DFT results

According to a learned potential, harmonic, at constant volume, without any electrons' part, on a structure that the potential relaxed and DFT didn't, V2Mo2C3 [C2/m, no. 12] has a harmonic heat capacity at 298 K by a learned potential of 124.6 J/(mol K).

At the r2SCAN+rVV10 level, amorphous Ge44Se56 (remark: a learned potential made the glass) shows a vibrational entropy at 300 K of 4.83 k_B per atom and a zero-point energy of 26.7 meV/atom.

According to DFT-r2SCAN, IrPdPt [C2/m] has an energy above hull of 93 meV/atom, a cohesive energy of 5.57 eV/atom, a states at Fermi level of 1.19 per eV per atom, an unenhanced Sommerfeld coefficient of 8.43 mJ/(mol K²), a density of 18.54 g/cm³ and a formation energy with spin-orbit coupling of 0.057 eV/atom.

According to DFT-r2SCAN, Y3Ag3TeS8 [R-3m] has an isochoric heat capacity (50 K) of 138 J/(mol K), an isochoric heat capacity (100 K) of 244 J/(mol K), an isochoric heat capacity (200 K) of 328 J/(mol K), an isochoric heat capacity (298 K) of 352 J/(mol K), an isochoric heat capacity (600 K) of 369 J/(mol K) and an isochoric heat capacity (1000 K) of 372 J/(mol K).

According to DFT-r2SCAN, LaNiAuGe2 [I-4m2] has an energy above hull of 101 meV/atom, a cohesive energy of 4.58 eV/atom, a states at Fermi level of 0.43 per eV per atom, an unenhanced Sommerfeld coefficient of 5.05 mJ/(mol K²), a density of 9.38 g/cm³ and a formation energy with spin-orbit coupling of -0.636 eV/atom.

According to PBEsol+DMFT, Ti2Al3Pt3 [R-3m] (1 + 1 superlattice) has an electronic heat capacity coefficient γ of 13.144 mJ/(mol K²).

According to PET-OMat, harmonic, on a structure that the potential relaxed and DFT didn't, MnGeBO5 [Pnnm] has a ratio of the lowest phonon gap's upper edge to its lower (1 if there is no gap) by a learned potential of 1.03, a zero-point energy by a learned potential of 87.6 meV per atom and a vibrational entropy at 298 K by a learned potential of 113.6 J/(mol K).

According to PBEsol+DMFT, MgRuAs [P-62m, no. 189] has an electronic heat capacity coefficient γ of 2.586 mJ/(mol K²).